[r²SCAN+rVV10 with HSE06 band edges] Rb2HgO2(001) on top of BaSnO3(100): valence band offset E_v(Rb2HgO2) − E_v(BaSnO3) = -0.831 eV, conduction band offset E_c(Rb2HgO2) − E_c(BaSnO3) = -0.0228 eV
[r²SCAN+rVV10] Sr2LaSb2 in P-3m1, #164: unscreened Drude plasma frequency ħω_p = 1.85 eV, smallest principal value of unscreened ħω_p = 1.70 eV, ħω of the lowest plasmon = 12.14 eV, solar absorptivity of the opaque material = 68 %, visible light transmittance of a 10 nm film = 37 %, width of the energy range where the principal components of Re ε differ in sign = 0.00 eV
[r²SCAN+rVV10] Ca2ZnSb2 in Cmc2_1, #36: energy separation between the two highest valence bands = 0.05 eV
[DFT-r2SCAN] Mg2Zr3Pd3 in P6_3/mcm, #193: electron-phonon coupling parameter λ_ep = 0.99, partial λ of the lowest three phonon branches relative to λ_tot = 15 %, critical temperature for superconductivity = 8.2 K, superconducting critical temperature T_c (anisotropic calculation) = 9.8 K, superconducting transition temperature from the McMillan formula = 8.3 K, Allen–Dynes T_c = 8.7 K
[DFT-r2SCAN] Sn6Se5S in P-62m, #189: density of electronic states g(E) within roughly 0.4 eV on either side of the Fermi level = 0.162 states/eV per atom
[r²SCAN+rVV10] Bi4Sb3Te in P-3m1: E_form = -0.06 eV/atom
[r²SCAN with hybrid band edges] a-Ti0.9Al0.1O1.95/Si gate stack (remark: a learned potential made the glass; this method failed its lab check): valence-edge offset (barrier for holes) = 3.436 eV
[r²SCAN shifted to the HSE06 gap] Sr2NpO4 in Pbam, #55: refractive index n (λ → ∞) = 1.93, high-frequency dielectric constant = 3.72, refractive index at 589 nm = 1.98, double refraction at long wavelengths = 0.117, birefringence value (Δn) at λ = 589 nm = 0.163, Abbe no. = 22
[DFT-HSE06] silicon (Si), Te-Sn pair (Te_Si–Sn_Si): transition level ε(2+/+) measured from the VBM = 0.77 eV, transition level ε(2+/+) measured down from the CBM = 0.37 eV, transition level ε(+/0) measured from the VBM = 1.03 eV, donor ionization energy (+/0) = 0.12 eV
[DFT-r2SCAN] KBaBiO4 in I4mm, #107: energy separation between the two highest valence bands = 0.07 eV
[r²SCAN+U] FeNbO3F in P2_1/m, #11: C46 = 0.1 GPa
[DFT-r2SCAN] BaAuGa in P6_3/mmc, #194: ρλ along the worst axis = 53.0 ×10⁻¹⁶ Ω m²
[DFT-r2SCAN] Au8ZnAl2 in C2/m, #12: ε″ (interband, 3 eV) = 7.3, ε″ (interband, 5 eV) = 4.8
[DFT-r2SCAN] CaHf(PO4)2 in P-3m1: cohesive energy E_c including the spin-orbit interaction = 6.14 eV/atom
[Boltzmann equation in PET-OMat, on a structure that the potential relaxed and DFT didn't] SrNd2BeO5 in I4/mcm, temperature: 300: average κ_L at room temperature (MLIP, BTE) = 2.81 W/(m K), κ_ph at room temperature along the most thermally conductive direction, from the BTE using a machine learning potential (MLP) = 3.05 W/(m K), MLIP-BTE phonon thermal conductivity at room temperature, minimised over all directions = 2.70 W/(m K), lattice thermal conductivity anisotropy ratio κ_max/κ_min at room temperature (BTE, machine-learned potential) = 1.13, mean lattice contribution to the thermal conductivity at room temperature with all elements monoisotopic (Boltzmann equation, machine-learnt potential) = 2.83 W/(m K), mean frequency-normalised phonon linewidth at room temperature from MLIP-based Boltzmann transport = 3.19 %
[DFT-r2SCAN] tungsten(VI) oxide (WO3) in R-3c, #167, (10-11) slab, a half layer of O termination above O and W: displacement of surface oxygen atoms away from the middle of the slab = 0.51 Å
[DFT-r2SCAN] VCu2Ge in I4/mmm, #139, -1% uniaxial deformation along [110]: calculated band gap = 0.00 eV
[r²SCAN+U] Na4Ni(P2O7)F2 in Imma: calculated band gap = 4.86 eV
[DFT-r2SCAN] lanthanum oxytelluride (La2O2Te) in I4/mmm, #139, (102) slab: surface formation energy = 0.77 J/m²
[r²SCAN with HSE06 band edges] ferroelectric strontium bismuth niobate, O vacancy defect, at (0, 0.3, 0.46) on Wyckoff site 4a, growth optimized to form this defect (remark: further charges may be stable): defect formation energy ΔH_D,q (q = +2, E_F = E_V) = -3.92 eV
[DFT-r2SCAN] Na2ZnO2 in P2_1/c, #14: square root of the per-axis mean-square displacement (MSD) of Na at 0 K = 0.065 Å, square root of the per-axis mean-square displacement (MSD) of Zn at 0 K = 0.043 Å, square root of the per-axis mean-square displacement (MSD) of O at 0 K = 0.061 Å
[r²SCAN+rVV10] K2Pb3(CO3)3F2 in P6_3/mmc, #194: exfoliation energy per unit area = 37.6 meV/Å², E_exfoliation = 48 meV atom⁻¹, ionisation energy of the monolayer = 5.42 eV, monolayer electron affinity χ = 1.53 eV
[DSH] SrPtF6 in Fm-3m, #225, biaxially strained by +4.5% in the (001) plane, cell otherwise fixed: calculated band gap = 9.27 eV
[r²SCAN+rVV10] amorphous Si84H8N8 at 2.337 g/cm³ (remark: a learned potential made the glass; this method failed its lab check; its conductivities tend to be low): Allen-Feldman thermal conductivity at 600 K = 0.782 W/(m K)